Simulation summary

At the r2SCAN+rVV10 shifted to the HSE06 gap level, the cesium calcium bromide Cs3Ca2Br7 (I4/mmm, #139) shows a refractive index n (λ → ∞) of 1.70, an ε_inf of 2.90, a refractive index at a wavelength of 589 nm of 1.73, a long-wavelength birefringence of 0.005, an optical birefringence at 589 nm of 0.005 and a V-number of 36.
According to r²SCAN, Cs2CdV2O6Cl2 (Cm, #8) has an elastic modulus c11 of 46.7 GPa, an elastic modulus c12 of 11.6 GPa, an elastic modulus c13 of 12.4 GPa, an elastic modulus c22 of 63.9 GPa, an elastic modulus c23 of 18.3 GPa and an elastic modulus c33 of 29.4 GPa.
At the r2SCAN+rVV10 level, a (11-20)-oriented surface of holmium platinum iodide Ho7PtI12 (R-3, #148) (I-terminated, with I beneath) shows a Δz of surface I (positive away from the slab center) of -0.06 angstrom.
According to PET-MAD-S 1.6 (machine-learned potential), CsBiSeTe (R3m) has a C44 of 19.11 GPa, a Hill-averaged Poisson ratio of 0.275, a polycrystalline longitudinal sound velocity of 2.829 km s⁻¹, a S-wave velocity of the polycrystalline material of 1.576 km s⁻¹ and a θD from the mean sound velocity of 155.7 K.
At the r2SCAN+rVV10 level, the mercury zinc iodide HgZnI2 (Cmme, #67) shows an effective mass of holes in the c direction of 0.56 m_0, an effective mass of holes in the b direction of 0.90 m_0 and an a-axis hole effective mass of 1.7 m_0.
According to HSE06 with spin–orbit coupling, the barium zinc germanide BaZnGe (P63/mmc, #194) has an intrinsic thermopower at 300 K of -2 uV/K, an intrinsic thermopower at 600 K of -2 uV/K and an intrinsic thermopower at 900 K of -1 uV/K.
At the HSE06 with spin–orbit coupling level, hole-type charge carriers in Al2CS (P-4m2, #115) shows a thermopower at 600 K for a doping level of 1e+18 cm⁻³ of 624 uV/K, a thermopower at 600 K for a doping level of 1e+19 cm⁻³ of 430 uV/K, a thermopower at 600 K for a doping level of 1e+20 cm⁻³ of 263 uV/K and a thermopower at 600 K for a doping level of 1e+21 cm⁻³ of 172 uV/K.
At the HSE06 level, the thallium silver manganese chloride TlAgMnCl5 (P-1, #2) shows a calculated Eg (direct) of 0.65 eV and a calculated band gap with SOC of 0.60 eV.
According to r²SCAN, Cu2CdSiSeS3 (Cm, #8) has an electron density-of-states effective mass of 0.20 m_0, a NC (300 K) of 2.2e+18 cm⁻³, an energy difference between the first and second conduction bands of 0.85 eV, a hole effective mass of 1.1 m_0, a hole DOS effective mass of 2.0 m_0 and a valence-band effective DOS at 300 K of 7.1e+19 cm⁻³.
According to r2SCAN+rVV10, Rb2Ce2ZrSe6 (C2/m) has a Rb-site Vzz of -4.16 ×10²¹ V/m², an EFG asymmetry parameter η at the Rb site of 0.21, a magnitude of e²qQ/h at the Rb site of 13.4 MHz, a highest pure quadrupole resonance frequency of rubidium of 6.77 MHz, a Zr-site Vzz of -0.78 ×10²¹ V/m² and an EFG asymmetry parameter η at the Zr site of 0.79.
According to r²SCAN, Zr3Ti2Ga3 intermetallic (P63/mcm, #193) has a net spin moment of 0.22 μB/atom.
According to HSE06 with spin–orbit coupling, hole-type charge carriers in antiperovskite Mg3BiN has a peak τ-scaled power factor σS²/τ at 600 K under the constraint abs(S) ≥ 100 μV K⁻¹ of 12 ×10¹⁰ W/(m K² s) and a peak τ-scaled power factor σS²/τ at 900 K under the constraint abs(S) ≥ 100 μV K⁻¹ of 23 ×10¹⁰ W/(m K² s).
According to r2SCAN+rVV10, the ruthenium tantalum oxide RuTaO5 (P4/nmm, #129) (remark: the magnetic order is undecided) has a largest site-resolved magnetic moment of 0.40 μ_B, a saturation magnetization of 0.00 T, an abs(P(EF)) of 0.00 % and an energy gain of the FM state over the most stable alternative spin configuration of -1 meV per magnetic atom.
At the HSE06 level, a Si monovacancy complexed with Hf substituting for Si in low quartz (SiO2) (remark: a lower state of Hf_Si–v_Si(+1) may be missing; Hf_Si–v_Si can rearrange into a lower defect) shows a net spin moment at charge +1 of 1 μ_B.
At the r²SCAN level, Zn2HgSe2Te (Cm, #8) shows an E_f of -0.56 eV per atom.
According to PBEsol, CdHe2TiF6 (Fm-3m, #225) has a Hill-averaged Poisson ratio of 0.354, a polycrystalline longitudinal sound velocity of 5.673 km s⁻¹, a S-wave velocity of the polycrystalline material of 2.700 km s⁻¹ and a θD from the mean sound velocity of 377.9 K.
At the r²SCAN level, C18H16N2O6 (P-1, #2) shows a r2SCAN band gap without spin-orbit coupling of 2.41 eV.
According to r²SCAN, CrCo2Ru (P4/mmm) has an Im ε_inter at ħω = 3 eV of 27 and an Im ε_inter at ħω = 5 eV of 7.0.
At the LDA level, NaRbK2OI2 (I4mm, #107) shows a volume of 31.0 Å³/atom.
According to r²SCAN, La4O4(PO4)Cl (Pmn21, #31) has an energy offset between the first and second valence bands of 0.00 eV.
At the r²SCAN level, Cr2GeS4 (Fd-3m) shows an E_f of -0.75 eV per atom.
According to r²SCAN, CaSO4 (P6422, #181) has a highest polar longitudinal optical phonon frequency of 1231 cm⁻¹.
At the r2SCAN+U level, the thallium cerium fluoride Tl3CeF6 (P21/c, #14) shows an energy above hull (E_hull) of 74 meV per atom and a mass density of 6.73 g/cm³.
According to r²SCAN, Hf6Ru7Ga16 intermetallic (Fm-3m, #225) has a C_abs/V of a small sphere in water (400–700 nm) of 20 μm²/μm³ and a C_abs/V of a small sphere in water (700–1350 nm) of 5.2 μm²/μm³.